- Hf3GaN2 in Immm: PBEsol volume of the conventional unit cell 168.3 Å³, number of formula units Z 2, volume per atom 14.03 Å³
- iridium in I4/mmm: SCAN unit cell volume (2 atoms) 28.19 Å³, volume per atom 14.10 Å³
- arsenic triselenide in R-3m: r2SCAN+D3(BJ) volume of the unit cell (hexagonal axes, Z = 3) 343.6 Å³
- CdZn6S7 in R3m: HISS cell volume (hexagonal axes, Z = 3) 852.7 Å³
- YAlIn2F8 in P-1: r2SCAN+rVV10 conventional cell volume 182.1 Å³, number of formula units Z 1
- CaRhCu in Imma: r2SCAN+rVV10 conventional cell volume 200.8 Å³, number of formula units Z 4, volume per atom 16.73 Å³
- Cu3Co3Te2O16 in P1: r2SCAN+U cell volume V 513.6 Å³, number of atoms in the cell 48
- YSc2N in R-3m: MACE-MPA-0 (machine-learned potential) volume of the conventional unit cell (hexagonal axes) 238.2 Å³, number of formula units Z 3, volume per atom 19.85 Å³
- WMo2O8 in C2/m: MACE-MPA-0 (machine-learned potential) conventional cell volume (22 atoms) 391.5 Å³, volume per atom 17.80 Å³
- BiSb3Te6 in R3m: r2SCAN+rVV10 unit cell volume (hexagonal axes, 30 atoms) 1002 Å³
- KBiNb2O6 in I-42m: PBEsol cell volume 255.9 Å³, number of formula units Z 2
- AuGeSb in F-43m: OFR2 cell volume V (Z = 4) 275.1 Å³
- KBa2AsBr2 in Amm2: PBE cell volume (Z = 2) 470.8 Å³
- InAlAsSb in Pmm2: PBEsol cell volume (4 atoms) 113.7 Å³, volume per atom 28.44 Å³
- CsSrBi in P4/nmm: PET-OMat-S (machine-learned potential) volume of the unit cell 309.5 Å³, number of atoms in the cell 6, volume per atom 51.58 Å³
- TaFeGe in Pnma: PBEsol volume of the unit cell (12 atoms) 164.9 Å³, volume per atom 13.74 Å³
- Y2Sc3SiTe5 in C2/m: PBEsol cell volume 603.0 Å³, number of atoms in the cell 22
- Sc2Ti2N3 in C2/m: r²SCAN volume of the conventional unit cell 166.6 Å³, number of formula units Z 2, volume per atom 11.90 Å³
- Y3Rh7Si2 in R-3m: r2SCAN+rVV10 volume of the unit cell (hexagonal axes, Z = 3) 599.8 Å³
- Ga4AsSb3 in I-42m: PET-OMat-S (machine-learned potential) unit-cell volume 453.8 Å³, number of formula units Z 2
- PbCd4S5 in I4/mmm: vdW-DF cell volume 472.2 Å³, number of atoms in the cell 20
- rubidium germanium bromide in R3m: r2SCAN+rVV10 unit cell volume (hexagonal axes) 505.7 Å³, number of atoms in the cell 15
- Cs3Rb3Au4I2 in C2/m: LDA unit cell volume 1017 Å³, number of formula units Z 2
- HfCr2In in P4/mmm: SCAN (remark: not the ground state) unit cell volume 67.21 Å³, number of formula units Z 1, volume per atom 16.80 Å³
- Pd2MnIn in Fm-3m: r²SCAN unit cell volume (16 atoms) 259.2 Å³
- Mo2SnC in R3m: r²SCAN volume of the unit cell (hexagonal axes) 176.9 Å³, number of formula units Z 3, volume per atom 14.74 Å³
- Pb3ZrHfSnO9 in Pm: PBEsol cell volume (15 atoms) 211.7 Å³
- potassium tantalate in R-3: r²SCAN volume of the conventional unit cell (hexagonal axes) 456.3 Å³, number of atoms in the cell 30, volume per atom 15.21 Å³
- Sc8IrGa3 in P63mc: r²SCAN unit cell volume 492.0 Å³, number of formula units Z 2
- palladium selenate in C2/c: r²SCAN (remark: doubtful: it relaxed to a cell whose proportions differ from the given one's by over 8%) volume of the conventional unit cell (24 atoms) 368.5 Å³
- PbVO3 in P4/mmm: PET-OMAD-S (machine-learned potential) conventional cell volume (Z = 1) 56.90 Å³
- RePdP2 in P21/c: r2SCAN+rVV10 conventional cell volume (Z = 4) 234.2 Å³